Calculated properties

Crystal	Space group	Method	Remark	Result
Sb2OTe2	C2/m	r²SCAN + SOC	The undoped crystal's own electrons and holes change the coefficient by 10 μV/K or more up to 10¹⁹ per cm³ at 300 K, up to 10²⁰ at 600 K and up to 10²⁰ at 900 K, and the second set's often at heavier doping and lower temperature too. Those values, of which some even have their sign reversed, hang on the gap, and on giving electrons and holes the same relaxation time. r2SCAN usually makes a gap too narrow. HSE06 gives these bands a gap of 0.35 eV	σ_3/τ (undoped, 300 K) 0.11 ×10¹⁸ per Ω m s; σ_3/τ (undoped, 600 K) 1.4 ×10¹⁸ per Ω m s; σ_3/τ (undoped, 900 K) 3.9 ×10¹⁸ per Ω m s
CuPtAsS2	Cmc2_1	r²SCAN + SOC	The undoped crystal's own electrons and holes change the coefficient by 10 μV/K or more up to 10²⁰ per cm³ at 300 K, up to 10²⁰ at 600 K and up to 10²¹ at 900 K, and the second set's often at heavier doping and lower temperature too. Those values, of which some even have their sign reversed, hang on the overlap, and on giving electrons and holes the same relaxation time. r2SCAN can close a real gap. HSE06 gives these bands a gap of 0.43 eV	undoped electrical conductivity over relaxation time along the c axis at 300 K 4.8 ×10¹⁸ per Ω m s; undoped electrical conductivity over relaxation time along the c axis at 600 K 6.4 ×10¹⁸ per Ω m s; undoped electrical conductivity over relaxation time along the c axis at 900 K 9.1 ×10¹⁸ per Ω m s
Bi8Te9	R-3m	HSE06 + SOC	-	300 K conductivity-to-relaxation-time ratio (undoped) 8.9 ×10¹⁸ per Ω m s; 600 K conductivity-to-relaxation-time ratio (undoped) 11 ×10¹⁸ per Ω m s; 900 K conductivity-to-relaxation-time ratio (undoped) 14 ×10¹⁸ per Ω m s
Ca4Sb2S	I-42d	HSE06 + SOC	-	900 K conductivity-to-relaxation-time ratio (undoped) 0.00028 ×10¹⁸ per Ω m s